DFT results

Li2CaGeO4 [I-42m] was studied in DFT (r2SCAN), where its shear modulus equals 51 GPa and its Young's modulus equals 130 GPa. Within DFT (r2SCAN), the (20-21) surface of LuHgIn [P-62m] is found to have a surface energy of 0.94 J/m2. Within DFT (r2SCAN), Sc5MgBi3 [P63/mcm] is found to have a site moments (Mg) of 0.12 μB and a site moments (Bi) of -0.06 μB. Mo5Cu [C2/m] was studied in DFT (r2SCAN), where its lattice constant a equals 9.131 Å, its lattice constant b equals 2.592 Å, its lattice constant c equals 8.807 Å, its density equals 9.871 g/cm³, its mean distance to the nearest neighbour equals 2.592 Å and its β of the conventional cell equals 118.7 °.